Simulation summary

crystal; symmetry; system; measured; method; result
CdPbRb2; Cmcm; -; -; r2SCAN; "gap slope with pressure -50.1 meV/GPa; calculated gap slope with log volume 0.62 eV; calculated least direct gap slope with log volume 1.05 eV; hydrostatic bulk modulus 12.4 GPa"
La5NiO16Re3; P-1; -; -; r²SCAN+U; "electron density of states mass 8.1 m_e; effective density of conduction states at 300 K 5.7e+20 per cm³; distance to the next conduction band of its spin 0.01 eV; distance to the conduction bottom of the other spin 0.06 eV; hole mass 6.3 m_e; hole density of states mass 4.5 m_e"
CeSSe2; P21/m; -; -; HSE06; calculated layer band gap 1.49 eV
ReSiZr; P-62m; -; -; r2SCAN; "unscreened plasma energy of free electrons 2.27 eV; least unscreened plasma energy over polarisations 1.75 eV; lowest plasmon 20.90 eV; sunlight absorbed by an opaque piece 50 %; daylight through a 10 nm film 15 %; width of hyperbolic range 0.00 eV"
Im-3m Ir3Ge7(100) deposited on Cmcm ZrSi(010); -; -; -; r²SCAN+rVV10; "work of separation 2.17 J/m²; shortest distance across 2.39 Å; contact potential 0.11 eV"
CdMg3Se8Zn4; P3m1; -; -; PBEsol; lowest optical phonon at the zone centre (negative if imaginary) 20.82 cm⁻¹
MgO4Zn3; Cm; N substituting for O, Wyckoff position 2a at (0.31, 0, 0.3), chemical potentials most favourable to the defect; -; r²SCAN with HSE06 band edges; "formation energy with Fermi level at valence band top (charge +2) 2.06 eV; formation energy with Fermi level at valence band top (charge +1) 1.50 eV; formation energy with Fermi level at valence band top (charge 0) 2.39 eV; formation energy with Fermi level at valence band top (charge -1) 4.22 eV"
Ga2Ru; Fddd; Si substituting for Ga; -; HSE06; "transition level above valence band (+1/0) 0.58 eV; transition level below conduction band (+1/0) 0.00 eV"
M-type lutetium tantalate; -; Ni substituting for Ta, on 1 of 4 sublattice sites; -; r²SCAN+rVV10; substitution energy 10.8 eV
LaSc3Y; C2/m; -; -; r2SCAN; "nearest neighbours (Sc–Sc) 3.17 Å; nearest neighbours (La–Sc) 3.19 Å; nearest neighbours (Y–Sc) 3.21 Å"
AgF6Ti; P-1; -; -; MVS; calculated band gap 0.5 eV
ReB2-type ruthenium diboride; -; B_Ru + Ru_B antisite pair, charge: 0; -; r2SCAN; energy to exchange two nearby atoms 4.69 eV
LaBi7Ti6O24; P1; -; -; r2SCAN; "electron density of states mass 2.4 m_e; effective density of conduction states at 300 K 9.3e+19 per cm³; distance to the next conduction band 0.00 eV; hole mass 6.4 m_e; hole density of states mass 5.8 m_e; effective density of valence states at 300 K 3.5e+20 per cm³"
MnFe3Ni8; Fmmm; -; -; PET-OMat-S (machine-learned potential); volume 11 Å³ per atom
I-42d MgGeP2(001) deposited on Pm-3m BaSnO3(100); -; -; -; r²SCAN+rVV10; shortest distance across 1.67 Å
orthorhombic silicon diselenide; -; P = 1 GPa; SiSe2 (phase not stated) at ambient pressure: band gap = 2.4 eV; r²SCAN0; calculated band gap 3.4 eV
Bi2Pt3; Ibam; -; -; r2SCAN; "reflectance (450 nm) 52 %; reflectance (550 nm) 54 %; reflectance (633 nm) 58 %; reflectance (650 nm) 58 %"
Pd3Y4Zn; Pmm2; -; -; r2SCAN; "width of hyperbolic range 0.00 eV; mean interband ε2 from 800 to 2500 nm 42"
GaPd4Sn3Sr2; P-4m2; -; -; r2SCAN; "colour CIELAB (L*) 86; colour CIELAB (a*) -3; colour CIELAB (b*) 19; colour CIELAB (C*) 19"
As2O5; P212121; -; -; r2SCAN; distance to the next valence band 0.00 eV
AuS2Sc6Se3; C2/m; -; -; r2SCAN; calculated band gap with spin-orbit coupling 0.00 eV
Bi5V2O12; C2; -; -; r²SCAN+U; "nearest neighbours (V–O) 1.75 Å; nearest neighbours (Bi–O) 2.31 Å"
BNbV; I4/mmm; -; -; r2SCAN; "permittivity at 633 nm (ε1) 2.2; permittivity at 633 nm (ε2) 25"
Ni3W; Pm-3n; -; -; HSE06; lowest optical phonon at the zone centre (negative if imaginary) 112.5 cm⁻¹
F6MnNiZn; P-31c; -; -; r²SCAN+U; "mean phonon frequency (Zn) 192 cm-1; mean phonon frequency (Ni) 237 cm-1; mean phonon frequency (Mn) 194 cm-1; mean phonon frequency (F) 292 cm-1"
Pnma GeS(001) deposited on P-4m2 InGaSb2(100) [zincblende (110)]; -; -; -; r²SCAN+rVV10; "work of separation 0.357 J/m²; shortest distance across 2.57 Å; interface dipole 0.238 eV"
KSb; P21/c; Sr substituting for K (next to 2 K and 7 Sb), on 1 of 16 sublattice sites; -; PET-OMat-S (machine-learned potential); substitution energy -0.5 eV
P-4m2 InGaP2(100) [zincblende (110)]/P-4m2 Ga2AsP(100) [zincblende (110)] interface; -; -; -; r²SCAN+rVV10 with HSE06 band edges; "valence offset (film less substrate) -0.179 eV; conduction offset (film less substrate) -0.158 eV"
Fm-3m LaH2(111) deposited on Fm-3m TiN(100); -; -; -; r²SCAN+rVV10; "work of separation 1.18 J/m²; shortest distance across 1.92 Å; contact potential -0.254 eV"
AgCaP; P-62m; O substituting for P, Wyckoff 2d, x = 1/3, y = 2/3, z = 0.5; -; r²SCAN with HSE06 band edges; "transition level above valence band (+1/0) 0.15 eV; transition level below conduction band (+1/0) 0.01 eV"
Cu2MgSnTe4; I-42m; -; -; an optimally tuned hybrid (PBE-based); "tuned share of exact exchange at short range 33.0 %; spread of the Wannier function that it's tuned on 3.06 Å²"
ScGeSbO6; P42nm; N on O's site, site 4c at 0.18 0.18 0.49, in the growth that favours it most; -; r²SCAN with HSE06 band edges; "formation energy with Fermi level at valence band top (charge +1) 4.27 eV; formation energy with Fermi level at valence band top (charge 0) 3.67 eV; formation energy with Fermi level at valence band top (charge -1) 5.81 eV"